{"compound": "monoclinic RbAcSiS4", "space_group": "P21/m", "method": "hybrid DFT (HSE06)", "calculated band gap [eV]": 3.94}